When SrLi<sub>4</sub>CTe (space group No. 160) is calculated with DFT-LDA, the volume of the conventional unit cell (hexagonal axes) is 354.9 Å³ and the number of formula units Z is 3.
We ran DFT (PBEsol) on Cd2HgS2Se (space group Cm) (remark: doubtful: it relaxed to a cell whose proportions differ from the given one's by over 8%) and found that its unit cell volume is 312.1 Å³ and its number of formula units Z is 2.
We ran r2SCAN meta-GGA on sodalite-type Li<sub>4</sub>Ga<sub>3</sub>Si<sub>3</sub>O<sub>12</sub>Cl and found that its unit cell volume is 613.2 Å³ and its number of formula units Z is 2.
When Hf4S3Se3Te2 (space group P3m1) is calculated with rVV10, the conventional cell volume is 314.6 Å³, the number of formula units Z is 1 and the volume per atom is 26.21 Å³.
We ran r2SCAN meta-GGA on Cu<sub>6</sub>Te<sub>2</sub>Se (space group No. 164) and found that its volume of the conventional unit cell is 335.3 Å³, its number of formula units Z is 2 and its volume per atom is 18.63 Å³.
We ran DFT (PBEsol) on MoAu<sub>2</sub>Ag (space group No. 123) and found that its volume of the conventional unit cell (4 atoms) is 65.12 Å³.
When Cd4B6O13 (space group I-43m) is calculated with HSE06 hybrid DFT, the conventional cell volume is 474.3 Å³, the number of atoms in the cell is 46 and the volume per atom is 10.31 Å³.
When Pb<sub>5</sub>Se<sub>4</sub>Te (space group No. 166) is calculated with GFN1-xTB (tight binding), the unit-cell volume (hexagonal axes) is 802.8 Å³ and the number of formula units Z is 3.